Simulation summary

Within r2SCAN, K2Zn(H2P2O7)2·2H2O [P-1, no. 2] is found to have a single-crystal elastic constant C24 of 4.3 GPa, a single-crystal elastic constant C25 of 2.8 GPa, a single-crystal elastic constant C26 of -0.5 GPa, a single-crystal elastic constant C34 of 7.3 GPa, a single-crystal elastic constant C35 of 4.5 GPa and a single-crystal elastic constant C36 of 0.8 GPa.
Within r2SCAN, Mg5AuIn4 [P4/mmm, no. 123] is found to have a single-crystal elastic constant C11 of 73.9 GPa, a single-crystal elastic constant C12 of 31.2 GPa, a single-crystal elastic constant C13 of 47.6 GPa, a single-crystal elastic constant C33 of 61.0 GPa, a single-crystal elastic constant C44 of 15.6 GPa and a single-crystal elastic constant C66 of 28.9 GPa.
Hg2SnS2Br2 [P21/c] was studied in r2SCAN+rVV10, where its single-crystal elastic constant C44 equals 9.1 GPa, its single-crystal elastic constant C55 equals 11.9 GPa, its single-crystal elastic constant C66 equals 13.1 GPa, its single-crystal elastic constant C15 equals 0.3 GPa, its single-crystal elastic constant C25 equals 0.1 GPa and its single-crystal elastic constant C35 equals 1.2 GPa.
W2Rh3Ir3 [Amm2, no. 38] was studied in r2SCAN, where its single-crystal elastic constant C44 equals 192 GPa, its single-crystal elastic constant C55 equals 154 GPa and its single-crystal elastic constant C66 equals 158 GPa.